Simulation summary

r2SCAN predicts that hexagonal SrRh3Pb5 in P6/mmm, No. 191 has a cell volume (Z = 1) of 235.2 Å³ and a volume per atom of 26.13 Å³.
r2SCAN predicts that orthorhombic Mg4TeS2Se in Pmm2, No. 25 has a cell volume (8 atoms) of 208.2 Å³.
r2SCAN+rVV10 predicts that monoclinic Cu2GeTeSe2 in Cc, No. 9 has a cell volume of 547.9 Å³ and a number of formula units Z of 4.
EAM (force field) predicts that tetragonal Mo7Cu in P4/mmm, No. 123 has a cell volume of 123.0 Å³ and a number of atoms in the cell of 8.